First-principles data

Within DFT-r2SCAN, WC-type MoP is found to have a temperature derivative of thermal pressure in the a direction at room temperature of 3.5 MPa/K, a ∂P_b/∂T at constant strain at room temperature of 3.5 MPa/K and a c-axis thermal pressure coefficient at room temperature of 4.4 MPa/K.
Within BLYP, cubic SrGeO3 is found to have a lattice parameter along the a axis of 3.897 angstrom.